compound; symmetry; functional; net magnetic moment [μB per formula unit]
MgCd2WO6; R3; r²SCANh; 0.00
Al7Ag4La2Ca; Immm, No. 71; r²SCAN; 0.00